[r2SCAN+U] Co₃FeO₁₂Sr₆ (C2): effective valence band density of states (300 K) = 2.4e+20 cm^-3, energy offset ΔE to the next same-spin valence band = 0.01 eV, absolute energy difference between the majority- and minority-spin VBMs = 0.25 eV
[PBEsol+DMFT at 600 K with a fixed double counting, paramagnetic] MnGaAl2 (I4/mmm): band gap of the paramagnetic state from DMFT = 0.0 eV, largest instantaneous local magnetic moment along one axis from DMFT = 2.66 μ_B, long-lived local magnetic moment (DMFT) = 2.08 μ_B
[TPSS] CaMgGe (F-43m): atomic volume = 25.3 Å^3/atom
[r2SCAN] FeSb₂Zn (P3̄m1): principal component of the electric field gradient at the antimony site = 5.48 ×10²¹ V/m², EFG asymmetry (Sb) = 0.07, magnitude of the Sb quadrupole coupling constant = 72.0 MHz, highest Sb NQR frequency = 21.6 MHz
[HSE06] claudetite II (As₂O₃): theoretical smallest valence-to-conduction band separation at the same k-point = 5.38 eV, theoretical band gap including spin-orbit coupling = 5.14 eV [measured: band gap 4.0 eV (monoclinic)]
[r2SCAN+rVV10 with HSE06 band edges] cubic NbO(100) on a monoclinic Ga₂O₃(100) substrate (remark: this method failed a lab check: a barrier's change between two metals on one substrate): electron barrier height = -0.29 eV, hole barrier height = 4.45 eV
[r2SCAN] CoCs₃FeN₄W (P1): total magnetic moment per atom = 0.00 μ_B/atom
[r2SCAN] CuPPtSe₂ (Cmc2₁): principal component of the electric field gradient at the copper site = 2.09 ×10²¹ V/m², EFG asymmetry (Cu) = 0.87, magnitude of the Cu quadrupole coupling constant = 11.1 MHz, highest Cu NQR frequency = 6.21 MHz, principal component of the electric field gradient at the phosphorus site = 6.00 ×10²¹ V/m², EFG asymmetry (P) = 0.06
[r2SCAN] K2Mg2Si2O7 (P-31m), at 600 K: frequency ω at which the normalized cumulative κL reaches 50% = 112 cm^-1, frequency ω at which the normalized cumulative κL reaches 90% = 464 cm^-1
[r2SCAN] Al₂Ga₃N₄Sb (Cm): density of electronic states g(E) within roughly 0.2 eV on either side of the Fermi level = 0.168 states/eV per atom
[HSE06] LaCoPN (P4/nmm): maximum absolute site-projected moment within Co spheres = 0.77 μ_B
[r2SCAN+U shifted to the HSE06 gap] F₁₀Mn₃Rb₄ (I4/mmm): n∞ = 1.49, electronic part of the relative permittivity (εel) = 2.22, real part of the complex refractive index at 589 nm = 1.50, Δn(λ → ∞) = 0.001, birefringence at 589 nm = 0.001, Abbe value = 79
[HISS+SOC] O₆SrW₂ (C2/m), -1% biaxial strain in the (001) plane: wavenumber of the lowest-lying optical phonon at the Brillouin zone centre (negative if imaginary) = 115.8 cm^-1
[r2SCAN] MgNSc₃ (Cm): PDOS(EF) of scandium 3d orbitals per eV per atom of Sc = 0.91, PDOS(EF) of nitrogen 2p orbitals per eV per atom of N = 0.048
[r2SCAN] BaGe₂SrZn₂ (P3̄m1): Im ε_inter at ħω = 0.5 eV = 8.6, Im ε_inter at ħω = 0.75 eV = 10, Im ε_inter at ħω = 1 eV = 7.8, Im ε_inter at ħω = 1.25 eV = 11, Im ε_inter at ħω = 1.5 eV = 20, Im ε_inter at ħω = 2 eV = 19
[PET-OMat-S (machine-learned potential)] CaCo₃GeSn (P6̄m2): wavenumber of the lowest-lying optical phonon at the Brillouin zone centre (negative if imaginary) = 41.34 cm^-1
[r2SCAN] Au₂HPS₄ (P1), +2% biaxial strain in the (001) plane: strain energy = 0.744 meV per atom, ⟨σ∥⟩ (tension positive) = 0.240 GPa
[r2SCAN] Ca4NpN5 (I4/m): energy separation between the two highest valence bands = 0.00 eV
[SevenNet-0 (machine-learned potential)] NaIF6 (R-3) (remark: doubtful: it relaxed to a cell whose proportions differ from the given one's by over 8%): wavenumber of the lowest-lying optical phonon at the Brillouin zone centre (negative if imaginary) = -184.3 cm^-1
[r2SCAN] Ir₃MgZr₂ (P4/mmm): principal component of the electric field gradient at the magnesium site = -0.38 ×10²¹ V/m², EFG asymmetry (Mg) = 0.00, magnitude of the Mg quadrupole coupling constant = 1.84 MHz, highest Mg NQR frequency = 0.552 MHz, principal component of the electric field gradient at the zirconium site = -0.81 ×10²¹ V/m², EFG asymmetry (Zr) = 0.00
[r2SCAN+rVV10] AgCl₉K₃Mg₂ (C2/m): CBM effective mass = 1.70 mₑ
[r2SCAN] Cs₂O₁₂P₄Sr (I4̄): ab-plane effective electron mass = 0.52 mₑ, electron mass parallel to the c-axis = 0.57 mₑ
[v2-sregTM] CuFe₂Hf₃ (P4/mmm), substitutional nickel on the iron site (NiFe), 1 in 8 (remark: doubtful: the run may have ended in a false, metastable or unconverged electronic or spin state): spin polarisation in the vicinity of the Fermi level = 0.58 %, total spin moment ms of the cell = 0.202 μ_B, maximum local spin moment = 0.177 μ_B
[r2SCAN] apatite-type FO₁₂Sr₅V₃: electronic part of the relative permittivity (εel) = 3.21, ionic contribution to the dielectric constant = 6.63, refractive index = 1.79, birefringence = 0.012, reflectance R (hν < Eg) = 0.080, αe = 32.6 Å³ per formula unit [measured: refractive index 1.8576 (at 589 nm, middle principal value)]